DFT results

Crystal; Space group; System; Functional; Remark; Result; measured
In₂O₅V; Pna2₁, No. 33; -; PBEsol+U; signs depend on the cell's orientation; "piezoelectric tensor component e15 0.10 C/m²; piezoelectric tensor component e24 0.17 C/m²; piezoelectric tensor component e31 -0.20 C/m²; piezoelectric tensor component e32 -0.27 C/m²; piezoelectric tensor component e33 -0.19 C/m²"; -
CrNa₂S₄Sc; P2/m, No. 10; -; r²SCAN; -; "E_hull 24 meV atom⁻¹; atomization energy per atom 4.31 eV/atom; density ρ 2.97 g/cm^3"; -
ErPuRb₂Te₄; P2/m, No. 10; -; r2SCAN+rVV10 shifted to the HSE06 gap; 4f levels left out; "calculated offset of the absorption onset above the band gap 0.22 eV; optical absorption edge at 10 μm⁻¹ (direct transitions only) 3.13 eV; direct absorption coefficient at 589 nm 0.40 per μm; ideal solar cell efficiency for a 0.5 μm thick absorber with direct absorption only 14.8 %"; -
SiTa₂; I4/mcm, No. 140; Mg replacing Ta, site fraction 1/16; PET-OMAD-S (machine-learned potential); -; substitution energy 1.29 eV; -
MnO₃Se; Pnma, No. 62; -; r2SCAN+U; -; "shear modulus 43 GPa; modulus of elasticity in tension 111 GPa"; -
BaCa₁₉; P4/mmm, No. 123; -; r²SCAN; -; "single-crystal elastic constant C11 21.6 GPa; single-crystal elastic constant C12 14.4 GPa; single-crystal elastic constant C13 14.9 GPa; single-crystal elastic constant C33 21.2 GPa; single-crystal elastic constant C44 15.2 GPa; single-crystal elastic constant C66 15.2 GPa"; -
CaF₄Pd; I4/mcm, No. 140; electron transport; PBEsol on HSE06 bands; "The power factor isn't converged with the carriers' mesh of wavevectors; At their thermal speed the carriers would travel less than 0.5 nm between collisions, so transport in bands, which the calculation assumes, doesn't hold"; energy of the highest-frequency phonon mode 70 meV; -
C₁₅H₁₃N₅O₂; Pc, No. 7; -; r2SCAN+rVV10; -; "hole effective mass along b 2.0 m_0; hole effective mass along [100] 6.9 m_0"; -
Cs₂HgSe₈Sn₃; P2₁2₁2₁, No. 19; after r2SCAN+rVV10 structural relaxation; HSE; -; calculated band-gap energy 1.87 eV; band gap 1.96 eV (orthorhombic)
BaBr₂N₂; P-3m1, No. 164; -; r2SCAN+rVV10; -; "mean Bader atomic volume of barium 27.3 Å³; mean Bader atomic volume of nitrogen 16.7 Å³; mean Bader atomic volume of bromine 42.6 Å³"; -
Ca₄InZn₂; R-3m, No. 166; -; r²SCAN; -; "Ca 3d projected DOS at the Fermi level (states/eV per Ca atom) 0.73; Zn 3d projected DOS at the Fermi level (states/eV per Zn atom) 0.003; In 5s projected DOS at the Fermi level (states/eV per In atom) 0.051; In 5p projected DOS at the Fermi level (states/eV per In atom) 0.20"; -
Pt₂Ge₃(100) [Pnma] grown on YH₂(110) [Fm-3m]; -; -; r2SCAN+rVV10; -; "separation work 2.35 J m-2; shortest interatomic distance across the interface 1.72 Å; Φ(film) − Φ(substrate) 2.85 eV"; -
CuSr; P6₃/mmc, No. 194; -; r2SCAN+rVV10; without LO-TO splitting; ω_max(Γ) 180 cm⁻¹; -
Bi₂Nd₃Se; P-3m1, No. 164; -; r2SCAN+rVV10, with independent particles; -; "film extinction coefficient at 193 nm 2.16; film refractive index at 193 nm 1.64"; -
Cd₃MgTe₄; Pmm2, No. 25; applied [001]–[010] shear of +2.4%; GGA-PBEsol; -; minimum optical phonon frequency ω_min at the Γ point (imaginary modes negative) 32.48 cm⁻¹; -
interface between CuGa₂ and GaN(10-10); -; -; r²SCAN; -; specific interface energy γ_i 1.19 J m-2; -
Ge₂PdPt; Pmn2₁, No. 31; -; r²SCAN; -; "bare conduction-electron plasma energy E_p 4.66 eV; smallest eigenvalue of the unscreened plasma frequency tensor 4.40 eV; lowest plasmon excitation energy 17.97 eV; solar energy absorption of an opaque layer 44 %; T_vis of a 10 nm film 20 %; hyperbolic bandwidth 0.00 eV"; -
Cl₉K₃Mn₂Pb; P-3m1, No. 164; -; r2SCAN+U+rVV10; -; "E_hull 69 meV atom⁻¹; density ρ 2.95 g/cm^3; ΔH_f (incl. SOC) -1.771 eV/atom"; -
Ca2Ru2Si2B; C2/m; -; r²SCAN; -; single-crystal elastic constant C46 -1.8 GPa; -
Ga₂SSe₂; Cc, No. 9; electron transport; r2SCAN with spin–orbit coupling; -; (S²σ/τ)_max at T = 600 K subject to abs(S) ≥ 100 μV/K 5.2 ×10¹⁰ W/(m K² s); -
Ag2UBr6; R-3; -; r2SCAN+U; -; "spin splitting between the valence band edges 0.28 eV; opposite-spin CBM relative to the overall CBM 1.03 eV"; -
CoMnNiSe₃; P2₁/m, No. 11; -; r2SCAN+rVV10; -; "Co–Se nearest-neighbor distance 2.33 Å; Ni–Se nearest-neighbor distance 2.34 Å; Mn–Se nearest-neighbor distance 2.46 Å"; -
LaRhCu; P-6m2; -; r²SCAN; -; volume per atom 21.0 Å^3/atom; -
Mg2Pd2H; Cmce; -; r²SCAN; -; volume per atom 13.3 Å^3/atom; -